At the HSE06 hybrid DFT level, Ga₂InAgAs₂S₂ [Pmm2, No. 25] shows a unit cell volume (Z = 2) of 381.3 Å³. At the MACE-MPA-0 (machine-learned potential) level, Zn₂AgLa [R3m, No. 160] shows a unit cell volume (hexagonal axes) of 267.3 Å³ and a number of formula units Z of 3. According to DFT (PBEsol), TaCrO₄ [Pmn2₁, No. 31] has a unit cell volume of 141.4 Å³, a number of formula units Z of 2 and a volume per atom of 11.78 Å³. At the r2SCAN meta-GGA level, WCr₂O₇ [Cm, No. 8] shows a unit cell volume (20 atoms) of 237.2 Å³. According to revPBE, Rb₄PCl [P6̄m2, No. 187] has a unit cell volume of 250.9 Å³, a number of formula units Z of 1 and a volume per atom of 41.82 Å³. At the PET-OMat-S (machine-learned potential) level, Sn₅GeSi₅C [Cm, No. 8] shows a unit cell volume (24 atoms) of 591.3 Å³. According to DFT (PBEsol), TiSr₂N₂Br₂ [I4/mmm, No. 139] has a unit cell volume (Z = 2) of 273.7 Å³. According to RPBE, zinc-blende GaP has a unit cell volume of 171.4 Å³, a number of atoms in the cell of 8 and a volume per atom of 21.43 Å³. According to r2SCAN meta-GGA, PdTh₂ [I4/mcm, No. 140] has a unit cell volume (Z = 4) of 319.4 Å³ and a volume per atom of 26.62 Å³. At the HSE12 level, GaAl2BAs4 [R3m] shows a unit cell volume (hexagonal axes) of 492.0 Å³, a number of formula units Z of 3 and a volume per atom of 20.50 Å³. At the r2SCAN+rVV10 level, AuCsSe₄ [Cmcm, No. 63] shows a unit cell volume (Z = 4) of 823.2 Å³. At the PET-MAD-S 1.6+D3(BJ) (machine-learned potential) level, Al₄TeSeS₂ [P3m1, No. 156] shows a unit cell volume of 196.5 Å³, a number of formula units Z of 1 and a volume per atom of 24.57 Å³. According to PET-MAD-S 1.6+D3(BJ) (machine-learned potential), Re₂SSe₃ [P1̄, No. 2] has a unit cell volume of 245.0 Å³ and a number of atoms in the cell of 12. At the MS-B86bl level, Al₄CuTi [P3m1, No. 156] shows a unit cell volume of 94.66 Å³ and a number of atoms in the cell of 6. According to PET-OMat-S (machine-learned potential), HgInLaS₃ [Cmcm, No. 63] has a unit cell volume of 723.8 Å³, a number of atoms in the cell of 24 and a volume per atom of 30.16 Å³. According to rVV10, AsF₃ [Ama2, No. 40] has a unit cell volume of 258.4 Å³ and a number of formula units Z of 4.